DFT results

HfSi₂N₄ (space group P2₁/m) was studied in DFT (r2SCAN), where its unit-cell volume (14 atoms) equals 171.0 Å³ and its volume per atom equals 12.21 Å³. Within rev-vdW-DF2, AlB₅As₆ (space group Pm) is found to have a unit cell volume (Z = 1) of 184.2 Å³. Within rev-vdW-DF2, Pb₂GeBr₆ (space group R-3m) is found to have a unit-cell volume (hexagonal axes, Z = 3) of 912.1 Å³. Within DFT (PBEsol), Rb2PdF3Cl (space group Amm2) is found to have a unit cell volume of 311.5 Å³ and a number of formula units Z of 2. Ru2Si3 (space group Pbcn) was studied in PET-MAD (a learned potential that was trained on r2SCAN), at its own relaxed structure and not DFT's, where its unit cell volume equals 550.0 Å³ and its number of formula units Z equals 8. Within PBE+D3(BJ), Nb2O5 (space group Cmcm) is found to have a unit cell volume of 394.5 Å³, a number of formula units Z of 4 and a volume per atom of 14.09 Å³. ordered Hf₀.₅Ti₀.₅Ge₀.₅Si₁.₅ (space group C2) was studied in DFT (PBEsol), where its conventional cell volume equals 182.5 Å³ and its number of atoms in the cell equals 12. Within PET-OMat-S (machine-learned potential), V2CN (space group P-6m2) is found to have a volume of the conventional unit cell of 41.68 Å³ and a number of formula units Z of 1. TeOBr₂Cl₂ (space group P1) was studied in optB86b-vdW, where its volume of the conventional unit cell (Z = 1) equals 169.9 Å³. Ca₂Ga₄SnGe (space group Cmmm) was studied in PET-MAD-S 1.6 (machine-learned potential), where its volume of the unit cell equals 336.5 Å³ and its number of formula units Z equals 2. Within SevenNet-0 (machine-learned potential), Li2CoMn3O8 (space group R3m) is found to have a unit cell volume (hexagonal axes) of 430.0 Å³, a number of atoms in the cell of 42 and a volume per atom of 10.24 Å³. orthorhombic La₂Ti₂O₇ (space group Cmc2₁) was studied in DFT (r2SCAN), where its volume of the conventional unit cell equals 558.1 Å³ and its number of atoms in the cell equals 44. Within DFT (r2SCAN), CsPt₉CuSiAs₂ (space group Amm2) is found to have a cell volume V (Z = 2) of 512.7 Å³. Within DFT (r2SCAN), Ni₄Ta₂O₉ (space group P-3c1) is found to have a unit cell volume (Z = 2) of 314.1 Å³ and a volume per atom of 10.47 Å³. Within DFT (r2SCAN), Y2MgSn2 (space group P4/mbm) is found to have a unit cell volume (10 atoms) of 264.2 Å³ and a volume per atom of 26.42 Å³. Rb₄CdBr₆ (space group R-3c) was studied in r2SCAN+rVV10, where its cell volume V (hexagonal axes, Z = 6) equals 2340 Å³.